Computed values

## KSr2GaTe4 (I-42m)
hybrid DFT (HSE06) results
net magnetic moment: 0.00 μB/atom